DFT results

| Crystal | Space group | Case | Method | Remark | Result |
|---|---|---|---|---|---|
| Cd2Zn3S2Se3 | Imm2 | +1.5% biaxial strain in the (001) plane | DFT (PBEsol) | doubtful | static dielectric constant ε_0 10.6 |
| BaMg3TiN4 | Cm, monoclinic | - | DFT (r2SCAN) | - | elastic modulus c11 181 GPa; elastic modulus c12 84.7 GPa; elastic modulus c13 59.7 GPa; elastic modulus c22 220 GPa; elastic modulus c23 79.1 GPa; elastic modulus c33 186 GPa |
| Ti2Nb2VB6 | Cmmm, orthorhombic | - | DFT (r2SCAN) | - | compression modulus 255 GPa |
| YRhAu2(1 0 0) surface | I-4m2, tetragonal | 8.3 Å film | DFT (r2SCAN) | - | surface ionization energy 3.74 eV |
| C32H36N8O2Tl2 | P-1, triclinic | - | hybrid DFT (HSE06) | - | calculated bandgap energy 5.41 eV |
| cubic TiC(100) deposited on tetragonal Ga2AsP(100) [zincblende (110)], coincidence cell 3 | - | - | r²SCAN+rVV10 | - | shortest nearest-neighbour distance across the interface 1.82 Å; interfacial dipole shift 0.0972 eV |
| La2Ni2Se5 | Cmc21, orthorhombic | - | r²SCAN+rVV10 | - | net magnetization 0.00 μ_B/atom |
| BaGeTeO6 | P312, trigonal | electrons in the conduction band | HSE06 + spin-orbit coupling | - | S at carrier concentration 1e+18 cm⁻³ and T = 900 K -546 μV/K; S at carrier concentration 1e+19 cm⁻³ and T = 900 K -349 μV/K; S at carrier concentration 1e+20 cm⁻³ and T = 900 K -166 μV/K |
| Y3Ni2In3 | P-62m, hexagonal | - | DFT (r2SCAN) | - | intraband plasma frequency 3.58 eV; rms electron group velocity at E_F 4.12 ×10⁵ m/s; electrical resistivity times electron MFP 17.6 ×10⁻¹⁶ Ω m²; ħω_p,min 2.66 eV; Drude plasma energy (maximum over directions) 4.92 eV; ρλ product along the best axis 9.39 ×10⁻¹⁶ Ω m² |
| Ga2SiSe | I-42d, tetragonal | B substituting for Si (BSi) | hybrid DFT (HSE06) | - | (0/-) defect level above the top of the valence band 0.03 eV; (0/-) defect level below the bottom of the conduction band 1.72 eV |
| AgZn2AlSe4 | I-42m, tetragonal | Zn vacancy (VZn) | r²SCAN with HSE06 band edges | further charges may be stable | number of unpaired electrons (q = +2) 0.00; number of unpaired electrons (q = 0) 2; number of unpaired electrons (q = -1) 1; number of unpaired electrons (q = -2) 0.00 |
| C2H5N4O3PZn | P21/c, monoclinic | - | r²SCAN+rVV10 | - | Zn 3d PDOS per atom integrated over occupied states 9.9; Zn 3d-band center vs. VBM (occupied states) -4.21 eV; C 2p PDOS per atom integrated over occupied states 2.0; C 2p-band center vs. VBM (occupied states) -5.29 eV; P 3p PDOS per atom integrated over occupied states 1.5; P 3p-band center vs. VBM (occupied states) -5.50 eV |
| Sc4Ru3Sn | R-3m, rhombohedral | - | DFT (r2SCAN) | - | R(450 nm) 42 %; R(550 nm) 42 %; R(633 nm) 49 %; R(650 nm) 51 % |
| NaGdTiO4 | P4/nmm, tetragonal | - | r²SCAN shifted to the HSE06 gap | - | ordinary refractive index at 589 nm 2.03; refractive index along the c axis at 589 nm 2.09 |
| Y4N2Te2Se | C2/m, monoclinic | - | DFT (r2SCAN) | - | average Bader volume of Y 15.7 Å3; average Bader volume of N 17.1 Å3; average Bader volume of Te 44.7 Å3; average Bader volume of Se 32.3 Å3 |
| AcRhSiN | P4/nmm, tetragonal | - | DFT (r2SCAN) | - | Ac 6d partial density of states at the Fermi level per eV per Ac atom 0.36; Ac 5f partial density of states at the Fermi level per eV per Ac atom 0.067; Rh 4d partial density of states at the Fermi level per eV per Rh atom 0.24; Si 3p partial density of states at the Fermi level per eV per Si atom 0.17; N 2p partial density of states at the Fermi level per eV per N atom 0.14 |
| La2TiCuAs2O2 | P-4m2, tetragonal | - | hybrid DFT (HSE06) | - | maximum absolute site-projected moment within Ti spheres 0.47 μ_B |
| Sr6AlSb2 | P-62m | - | r²SCAN+rVV10 | - | Sr 4d partial density of states at the Fermi level per eV per Sr atom 0.34; Al 3p partial density of states at the Fermi level per eV per Al atom 0.094; Sb 5s partial density of states at the Fermi level per eV per Sb atom 0.002; Sb 5p partial density of states at the Fermi level per eV per Sb atom 0.056 |
| Ba2TmO3F | P4/nmm | - | DFT (r2SCAN) | - | distance between the nearest thulium and oxygen atoms 2.13 Å; distance between the nearest thulium and fluorine atoms 2.49 Å; distance between the nearest barium and oxygen atoms 2.53 Å |
| europium aluminium borate | C2, monoclinic | - | DFT (r2SCAN) | - | specific heat c_v at 298 K 0.626 J g⁻¹ K⁻¹ |
| Ca3Ni2Ge3 | Cmcm, orthorhombic | - | DFT (r2SCAN) | - | intraband plasma frequency 3.39 eV; rms electron group velocity at E_F 3.63 ×10⁵ m/s; electrical resistivity times electron MFP 17.4 ×10⁻¹⁶ Ω m²; ħω_p,min 2.55 eV; Drude plasma energy (maximum over directions) 4.57 eV; ρλ product along the best axis 10.3 ×10⁻¹⁶ Ω m² |
| CeFe2Al10 | Cmcm | (110) surface, ending in half a plane of Al over Al and, on the other side, ending in half a plane of Al over 3 Al | DFT (r2SCAN) | - | surface energy γ̄ (mean of top and bottom surfaces) 1.53 J/m^2; mean direction-averaged surface stress (tensile positive) 1.2 N/m |
| Rb2SCl6 | Fm-3m, cubic | +0.5% uniaxial strain along [111] | PBEsol+D3(BJ) | - | mean atomic volume 24.7 A^3/atom |
| PdB2O4 | I-42d, tetragonal | C substituting for O (CO), site 16e at 0.07 0.66 0.25, in the growth that favours it most | r²SCAN with HSE06 band edges | further charges may be stable | E_form at the VBM (q = 0) 6.18 eV |